First-principles data

Task: estimate the SevenNet-0 (machine-learned potential) result for Ca₃Bi₂ in P-3m1.
Answer: cell volume 177.4 Å³, number of atoms in the cell 5 and volume per atom 35.49 Å³

Task: estimate the MACE-MPA-0 (machine-learned potential) result for Cs2RuO2Cl4 in I4/mmm.
Answer: unit-cell volume 599.5 Å³, number of formula units Z 2 and volume per atom 33.30 Å³

Q: What does DFT-r2SCAN give for Ti4As5 in P-3m1?
A: The unit cell volume is 166.2 Å³ and the number of atoms in the cell is 9.

Q: What does PBEsol+D3 give for In₄As₃Bi in P-43m?
A: The unit-cell volume (Z = 1) is 241.7 Å³ and the volume per atom is 30.21 Å³.

Q: What does DFT-r2SCAN give for Rb3NaI4 in Cmmm?
A: The unit-cell volume is 743.1 Å³, the number of atoms in the cell is 16 and the volume per atom is 46.45 Å³.

Task: estimate the rSCAN result for pyrite-type NiP₂.
Answer: unit cell volume (Z = 4) 160.4 Å³

Q: What does SCAN give for TiTaSi in P4/nmm?
A: The unit-cell volume is 97.87 Å³, the number of formula units Z is 2 and the volume per atom is 16.31 Å³.

Q: What does DFT (LDA) give for BaCdO2 in P3121?
A: The unit-cell volume (Z = 3) is 225.0 Å³.